Simulation summary

Li3Ga (space group Fm-3m) by DFT (PBEsol) -> unit cell volume 249.0 Å³, number of formula units Z 4
Ti3MoGa4 (space group I4/mmm) by DFT (PBEsol) -> unit cell volume 238.4 Å³, number of formula units Z 2
ordered MgSe0.5Te0.5 (space group R-3m, no. 166) by DFT (PBEsol) -> unit cell volume (hexagonal axes, 12 atoms) 275.3 Å³
LaNi2Ge2 (space group I4/mmm, no. 139) by DFT (PBEsol) -> unit cell volume 168.8 Å³, number of formula units Z 2
ordered WS1.5Se0.5 (space group P3m1, no. 156) by r2SCAN+D3(BJ) -> unit cell volume (12 atoms) 222.8 Å³
ceria (CeO2) (space group Fm-3m) by optB88-vdW+U -> unit cell volume (12 atoms) 166.0 Å³
antiperovskite Ti3InN by r2SCAN+rVV10 -> unit cell volume (Z = 1) 73.15 Å³
Rb2Na2MgZn3As4 (space group Fmm2, no. 42) by hybrid DFT (HSE06) -> unit cell volume 1227 Å³, number of atoms in the cell 48
ThRhH6 (space group P-6, no. 174) by DFT (r2SCAN) -> unit cell volume 67.12 Å³, number of atoms in the cell 8
CaSrHfSnO6 (space group Pmmm, no. 47) by MACE-MPA-0 (machine-learned potential) -> unit cell volume 138.0 Å³, number of atoms in the cell 10
TaAs (space group I41md) by optPBE-vdW -> unit cell volume 143.1 Å³, number of atoms in the cell 8, volume per atom 17.89 Å³
AcMg2In (space group Fm-3m, no. 225) by DFT (PBEsol) -> unit cell volume (Z = 4) 426.4 Å³
HoTiSi (space group P4/nmm, no. 129) by DFT (r2SCAN) -> unit cell volume (Z = 2) 121.8 Å³, volume per atom 20.30 Å³
Ag5AlO2 (space group P-3m1, no. 164) by DFT (r2SCAN) -> unit cell volume 113.0 Å³, number of formula units Z 1
Co10BGe6 (space group P-31m, no. 162) by DFT (PBE) -> unit cell volume (Z = 1) 198.1 Å³
Rb2PtC2 (space group P-3m1, no. 164) by DFT (PBEsol) -> unit cell volume 128.6 Å³, number of formula units Z 1, volume per atom 25.73 Å³